La2TiNbGe2 (P-4m2) by r²SCAN → cell volume V 142.6 Å³, number of formula units Z 1
V2IrB2 (Pnnm) by r²SCAN → cell volume V 202.4 Å³, number of formula units Z 4, volume per atom 10.12 Å³
Au3Ag3Sn2 (Pmm2) by LDA → cell volume V (Z = 1) 142.7 Å³
YbRu2Ir2Sb12 (C2/m) by r²SCAN → cell volume V (34 atoms) 814.6 Å³, volume per atom 23.96 Å³
ScRhPtCu (Pmmm) by r²SCAN → cell volume V 58.76 Å³, number of atoms in the cell 4, volume per atom 14.69 Å³
AgZn2GaS2Se2 (Cm) by PBEsol → cell volume V 348.2 Å³, number of atoms in the cell 16
BaAg2SiSTe3 (Cm) by MACE-MPA-0 (machine-learned potential) → cell volume V 495.1 Å³, number of formula units Z 2
YMn3AlGa3O12 (R-3) by PBEsol (remark: not the ground state) → cell volume V (hexagonal axes) 583.7 Å³, number of formula units Z 3
In3Te (Imm2) by HSEsol → cell volume V (Z = 2) 224.6 Å³, volume per atom 28.08 Å³
rutile PbO2 by PBE → cell volume V 92.28 Å³, number of formula units Z 2, volume per atom 15.38 Å³
Cs3MgCo2F9 (P63/mmc) by PBE+U → cell volume V 486.6 Å³, number of formula units Z 2
Co3ZnGa2 (P4/mmm) by r2SCAN+rVV10 → cell volume V 68.02 Å³, number of formula units Z 1
ScZrO (P4/nmm) by vdW-DF3-opt2 → cell volume V (6 atoms) 89.94 Å³
Sc4GaSeS2 (P2/m) by PBEsol → cell volume V 147.6 Å³, number of formula units Z 1
NdTbO2(CN2) (P3m1) by r²SCAN → cell volume V (Z = 1) 104.4 Å³
CsCuCm2S4 (Cmcm) by r2SCAN+rVV10 → cell volume V (32 atoms) 797.8 Å³
Ba2Ge2BN (P21/m) by r2SCAN+rVV10 → cell volume V (Z = 8) 1183 Å³
TaRu3 (P63/mmc) by r²SCAN → cell volume V (Z = 2) 116.2 Å³
CaLa2Cu4Si4 (Immm) by r²SCAN → cell volume V 418.9 Å³, number of atoms in the cell 22
Ba2CoAgN (P4/mmm) by HISS → cell volume V (5 atoms) 118.0 Å³, volume per atom 23.60 Å³
Cd4MgBeS2Se4 (Cm) by PET-OMat-S (machine-learned potential) → cell volume V (24 atoms) 620.2 Å³
TlSe-type TlInTe2 by PBEsol → cell volume V 498.9 Å³, number of atoms in the cell 16, volume per atom 31.18 Å³
BaHfGe2O7 (P21/c) by r²SCAN → cell volume V (Z = 4) 671.0 Å³
RbVOBr4 (C2) by r²SCAN → cell volume V 416.6 Å³, number of formula units Z 2
Mg2ZrBr6 (P3m1) by rev-vdW-DF2 → cell volume V (9 atoms) 232.6 Å³, volume per atom 25.84 Å³
WPt (P4/nmm) by HSE06 → cell volume V (Z = 2) 61.50 Å³
Sr2BiI (R-3m) by HISS → cell volume V (hexagonal axes) 495.7 Å³, number of formula units Z 3
Sc4Al8H (Amm2) by r²SCAN → cell volume V 435.5 Å³, number of formula units Z 2, volume per atom 16.75 Å³
Sb4SiSe8 (F-43m) by r2SCAN+rVV10 → cell volume V (52 atoms) 1497 Å³
CuMgO2 (C2/m) by r2SCAN+U → cell volume V (8 atoms) 77.60 Å³
Y2Au6Al (P-3m1) by r²SCAN → cell volume V 180.1 Å³, number of atoms in the cell 9, volume per atom 20.01 Å³
LiSi (Immm) by r²SCAN → cell volume V 153.6 Å³, number of formula units Z 4